DFT results

Q: What does HSE give for the (N$_{O}$–Zr$_{Si}$) defect complex in alpha-quartz SiO$_{2}$ (remark: shallow levels aren't counted)?
A: The highest stable q is 2 e and the minimum stable charge is -1 e.

Task: estimate the HSE result for the (Sc$_{Mg}$–H$_{i}$) defect complex in MgO (remark: shallow levels aren't counted).
Answer: highest stable q 2 e and minimum stable charge 0 e

Task: estimate the HSE result for the (Sn$_{Ga}$–Ti$_{Ga}$) defect complex in beta-Ga$_{2}$O$_{3}$ in C2/m (remark: shallow levels aren't counted).
Answer: highest stable q 2 e and minimum stable charge 1 e

Q: What does HSE give for Si on Zr's site next to a vacancy of O in monoclinic ZrO2 in P21/c (remark: shallow levels aren't counted)?
A: The highest stable q is 2 e and the minimum stable charge is -2 e.

Q: What does HSE give for the (Sc$_{Hf}$–Sc$_{Hf}$) defect complex in HfO$_{2}$ in Pca2$_{1}$ (remark: the host may rearrange around Sc_Hf–Sc_Hf(+1); shallow levels aren't counted)?
A: The highest stable q is 1 e.

Task: estimate the HSE result for the (N$_{As}$–Li$_{i}$) defect complex in GaAs (remark: shallow levels aren't counted).
Answer: highest stable q 1 e

Task: estimate the HSE result for the (In$_{Sn}$–K$_{Sn}$) defect complex in alpha-SnO in P4/nmm (remark: shallow levels aren't counted).
Answer: highest stable q 0 e and minimum stable charge -2 e

Task: estimate the HSE result for the (O$_{N}$–O$_{N}$) defect complex in GaN (remark: shallow levels aren't counted).
Answer: highest stable q 2 e and minimum stable charge 0 e